A neutral vacant lanthanum site in lanthanum antimonide (La2Sb) (space group I4/mmm) (La-rich growth conditions, 4c site at fractional coordinates (0, 0.5, 0)) was studied in r2SCAN+rVV10, where its unrelaxed formation energy equals 1.05 eV and its change of net moment equals -3.8 μB.
Within r²SCAN, a neutral vacant fluorine site in silver fluoride (Ag2F5) (space group P-1) (F-rich chemical potentials, position 2i, (x, y, z) = (0.47, 0.57, 0.88)) is found to have a unrelaxed formation energy of 2.13 eV and a change of net moment of 1 μB.
A neutral vacant cobalt site in ε-tricobalt nitride (under cobalt-rich conditions) was studied in r²SCAN, where its unrelaxed formation energy equals 0.73 eV and its change of net moment equals 1.7 μB.
A neutral vacant cadmium site in orthorhombic cadmium diphosphide (under cadmium-rich conditions) was studied in r²SCAN, where its unrelaxed formation energy equals 3.15 eV and its change of net moment equals 0.0 μB.
A neutral Ta vacancy in Li4Ta3NbO12 (space group R3) (site 3a at 0 0 0.89, Ta-rich) was studied in r²SCAN, where its unrelaxed formation energy equals 20.48 eV and its change of net moment equals 1 μB.
Within r²SCAN, a neutral vacant gold site in La-Mg-Au-Tl compound La3Mg2Au3Tl (space group Amm2) (Wyckoff 2a, (x, y, z) = (0, 0, 0.61), Au-rich chemical potentials) is found to have a unrelaxed formation energy of 2.18 eV.
A neutral vacant aluminum site in Cr-Al compound Cr2Al (space group I4/mmm) (under aluminum-rich conditions) was studied in r²SCAN, where its unrelaxed formation energy equals 3.21 eV.
Within r²SCAN, a neutral vacant oxygen site in cristobalite-like boron phosphate (under oxygen-rich conditions) is found to have a unrelaxed formation energy of 5.92 eV and a change of net moment of 0.0 μB.
Within r²SCAN, a neutral vacant sulfur site in ordered ZnSe0.8S0.2 (space group R3m) (under sulfur-rich conditions) is found to have a unrelaxed formation energy of 4.61 eV and a change of net moment of 0.0 μB.
Within r²SCAN, a neutral Pd vacancy in L12 ScPd3 (space group Pm-3m) (Pd-rich) is found to have a unrelaxed formation energy of 1.83 eV and a change of net moment of 0.0 μB.
Within r²SCAN, a neutral vacant sulfur site in perovskite calcium hafnium sulfide (Wyckoff position 8d at (0.19, 0.56, 0.68), in the S-rich limit) is found to have a unrelaxed formation energy of 4.86 eV and a change of net moment of 0.0 μB.
A neutral vacant fluorine site in barium aluminum fluoride (Ba3Al2F12) (space group Pnnm) (4g site at (0.04, 0.86, 0), under F-rich conditions) was studied in r²SCAN, where its unrelaxed formation energy equals 6.73 eV and its change of net moment equals 1 μB.